Al2O3 (Pbcn) was studied in r2SCAN, where its vib. entropy (50 K) equals 0.5 J/(mol K), its vib. entropy (100 K) equals 4.5 J/(mol K), its vib. entropy (200 K) equals 26.0 J/(mol K), its vib. entropy (298 K) equals 52.0 J/(mol K), its vib. entropy (600 K) equals 120.0 J/(mol K) and its vib. entropy (1000 K) equals 179.0 J/(mol K). Measurements on Al2O3 (α, R-3c) find a standard entropy of 50.92 J/(mol K).
scandium orthoaluminate perovskite (ScAlO3) was studied in r2SCAN, where its vib. entropy (50 K) equals 1.0 J/(mol K), its vib. entropy (100 K) equals 9.0 J/(mol K), its vib. entropy (200 K) equals 36.5 J/(mol K), its vib. entropy (298 K) equals 66.5 J/(mol K), its vib. entropy (600 K) equals 137.5 J/(mol K) and its vib. entropy (1000 K) equals 197.0 J/(mol K).
Within r2SCAN+rVV10, orthorhombic BaGa₂Se₂S₂ (Cccm, No. 66) is found to have a vib. entropy (50 K) of 35.0 J/(mol K), a vib. entropy (100 K) of 92.4 J/(mol K), a vib. entropy (200 K) of 183.4 J/(mol K), a vib. entropy (298 K) of 246.4 J/(mol K), a vib. entropy (600 K) of 363.3 J/(mol K) and a vib. entropy (1000 K) of 451.5 J/(mol K).
monoclinic Ag₂TeO₄ (silver(I) tellurate) (C2/m, No. 12) was studied in r2SCAN, where its vib. entropy (50 K) equals 23.1 J/(mol K), its vib. entropy (100 K) equals 60.9 J/(mol K), its vib. entropy (200 K) equals 127.4 J/(mol K), its vib. entropy (298 K) equals 179.2 J/(mol K), its vib. entropy (600 K) equals 287.7 J/(mol K) and its vib. entropy (1000 K) equals 373.1 J/(mol K).
Within r2SCAN, tetragonal RuIn₃ (P4₂/mnm, No. 136) is found to have a vib. entropy (50 K) of 22.0 J/(mol K), a vib. entropy (100 K) of 62.0 J/(mol K), a vib. entropy (200 K) of 120.0 J/(mol K), a vib. entropy (298 K) of 157.6 J/(mol K), a vib. entropy (600 K) of 226.0 J/(mol K) and a vib. entropy (1000 K) of 276.4 J/(mol K).
Within r2SCAN+rVV10, monoclinic SrAl₂Cl₈ (strontium tetrachloroaluminate) (P2/c, No. 13) is found to have a vib. entropy (50 K) of 59 J/(mol K), a vib. entropy (100 K) of 151 J/(mol K), a vib. entropy (200 K) of 286 J/(mol K), a vib. entropy (298 K) of 380 J/(mol K), a vib. entropy (600 K) of 561 J/(mol K) and a vib. entropy (1000 K) of 698 J/(mol K).
tetragonal Ag₆TaVS₈ (P4̄m2, No. 115) was studied in r2SCAN+rVV10, where its vib. entropy (50 K) equals 118 J/(mol K), its vib. entropy (100 K) equals 243 J/(mol K), its vib. entropy (200 K) equals 438 J/(mol K), its vib. entropy (298 K) equals 578 J/(mol K), its vib. entropy (600 K) equals 842 J/(mol K) and its vib. entropy (1000 K) equals 1043 J/(mol K).
orthorhombic Gd₂ZrO₅ (Cmcm, No. 63) was studied in r2SCAN, where its vib. entropy (50 K) equals 12.8 J/(mol K), its vib. entropy (100 K) equals 46.4 J/(mol K), its vib. entropy (200 K) equals 117.6 J/(mol K), its vib. entropy (298 K) equals 176.8 J/(mol K), its vib. entropy (600 K) equals 300.0 J/(mol K) and its vib. entropy (1000 K) equals 398.4 J/(mol K).